First-principles data

crystal; space group; functional; remark; total magnetic moment [μB per formula unit]
monoclinic B8 Fe7 Mn1; Cm; r2SCAN; another spin order may be lower; 14.13